Simulation summary

## SiC(11−20) (4H structure) covered by Mg(0001)
r2SCAN+rVV10 with HSE06 band edges results
electron barrier: 1.57 eV
experimental value: Mg on SiC (6H): Schottky barrier for electrons = 0.3 eV (n-type, Si-face, I-V)

## monoclinic ScHf2Ti3N6 (No. 12)
DFT (r2SCAN) results
electrons per atom (filled shells, Sc 3d): 1.6
band centre from the Fermi level (filled shells, Sc 3d): -4.33 eV
electrons per atom (filled shells, Hf 5d): 2.3
band centre from the Fermi level (filled shells, Hf 5d): -5.03 eV
electrons per atom (filled shells, Ti 3d): 2.5
band centre from the Fermi level (filled shells, Ti 3d): -3.71 eV

## orthorhombic calcium metastannate, Sn 3d5/2 core level
hybrid DFT (HSE06) results
binding energy from the valence band top: 480.56 eV

## orthorhombic Na2YbCdSb2 (No. 26), holes
r2SCAN + SOC results
remark: The undoped crystal's own electrons and holes change the coefficient by 10 μV/K or more up to 10²¹ per cm³ at 300 K, up to 10²¹ at 600 K and up to 10²¹ at 900 K, and the second set's often at heavier doping and lower temperature too. Those values, of which some even have their sign reversed, hang on the overlap, and on giving electrons and holes the same relaxation time. r2SCAN can close a real gap. HSE06 gives these bands a gap of 0.68 eV; The holes are so heavy that they may hop rather than move in bands, which the calculation assumes
Seebeck coefficient at 900 K (doping 1e+18 per cm³): -114 μV/K
Seebeck coefficient at 900 K (doping 1e+19 per cm³): -114 μV/K
Seebeck coefficient at 900 K (doping 1e+20 per cm³): -116 μV/K
Seebeck coefficient at 900 K (doping 1e+21 per cm³): -131 μV/K

## tetragonal La5Pd2Sn (No. 140)
DFT (r2SCAN) results
field gradient Vzz (Pd): -5.16 ×10²¹ V/m²
field gradient's asymmetry (Pd): 0.08
quadrupole coupling size (Pd): 82.3 MHz
highest NQR line (Pd): 24.7 MHz
field gradient Vzz (Sn): -3.53 ×10²¹ V/m²
field gradient's asymmetry (Sn): 0.00

## tetragonal Ca2Cu3Ga4Al (No. 115)
DFT (r2SCAN) results
shear modulus: 37.0 GPa
Young's modulus: 95.9 GPa
Poisson ratio: 0.29
density: 5.37 g/cm³
hydrostatic bulk modulus: 77.3 GPa
universal anisotropy index: 0.33

## orthorhombic V2RhPt (No. 65)
DFT (r2SCAN) results
remark: metallic, and in good metals electrons carry most of the heat
bulk over shear modulus: 1.90
longitudinal sound speed: 5.61 km/s
transverse sound speed: 3.12 km/s
mean sound speed: 3.48 km/s
Debye temperature: 431 K
minimum lattice thermal conductivity: 1.1 W/(m K)

## tetragonal Mg14TiVO16 (No. 123)
r2SCAN+U results
field gradient Vzz (Ti): 5.37 ×10²¹ V/m²
field gradient's asymmetry (Ti): 0.55
quadrupole coupling size (Ti): 32.1 MHz
highest NQR line (Ti): 6.65 MHz
field gradient Vzz (V): -0.60 ×10²¹ V/m²
field gradient's asymmetry (V): 0.03

## Ni(IO3)2 (P21)
DFT (r2SCAN) results
theoretical least direct gap: 2.76 eV
theoretical band gap with spin-orbit coupling: 2.66 eV

## tetragonal Tc3Si (No. 123)
DFT (r2SCAN) results
shear modulus: 135 GPa
Young's modulus: 351 GPa

## Al(001) on KCl(001) (rock salt structure)
r2SCAN+rVV10 results
remark: this method failed a lab check: a work of adhesion's change between two substrates
work of separation: 0.24 J/m²
work of adhesion (at most twice the metal's surface energy): 0.24 J/m²
contact angle: 143 degrees

## NiPt2Te6 (C2/m)
r2SCAN+rVV10 results
absorption of a small sphere in water (400 to 700 nm): 17 μm²/μm³
absorption of a small sphere in water (700 to 1350 nm): 5.2 μm²/μm³

## monoclinic C14H18BrF2NO3 (No. 4)
r2SCAN + SOC results
valence spin splitting: 0.00 meV
conduction spin splitting: 0.00 meV

## monoclinic indium orthotantalate, In_i center
r2SCAN with HSE06 band edges results
remark: further charges may be stable
emission width at 300 K (hole capture at charge +1): 0.67 eV

## La2FeRu3 (R-3m)
r2SCAN + SOC results
orbital moments (spins along c, Fe): 0.054 μB
orbital moments (spins along a, La): -0.002 μB
orbital moments (spins along a, Fe): 0.068 μB

## SrMnGe3 (P63/mmc)
DFT (r2SCAN) results
site moments (Sr): -0.03 μB
site moments (Mn): 3.12 μB
site moments (Ge): -0.09 μB

## orthorhombic CrNbO4 (chromium orthoniobate) (No. 60)
r2SCAN+U results
mean spins with what they induce (Cr): 3 μB

## Cu2ZnSiSe0.417S3.583 (Pmn21), random alloy
hybrid DFT (HSE06) results
gaps to the conduction edge at other points (near k = (0, 0, 0.4)): 2.84 eV

## orthorhombic Br (elemental bromine) (No. 64)
r2SCAN+rVV10 results
energy of formation: 0.0 eV/atom

## trigonal AcRhSbO6 (No. 163)
DFT (r2SCAN) results
magnetisation: 0.090 T

## GaAl4N5 (I4/m), Hg substituting for Ga, 1 in 4
DFT (r2SCAN) results
lattice constant a: 6.533 Å
lattice constant c: 4.091 Å
mean distance from the doped site to its 6 nearest neighbours: 2.220 Å
change in volume per atom: 3.062 %

## Sr3Ag3Zn8 (Immm)
DFT (r2SCAN) results
permittivity at 633 nm (ε1): -15
permittivity at 633 nm (ε2): 14

## orthorhombic Y2TeO6 (No. 19)
DFT (r2SCAN) results
bulk modulus: 142 GPa

## trigonal CaSnGe (No. 156)
DFT (r2SCAN) results
volume: 27 Å³/atom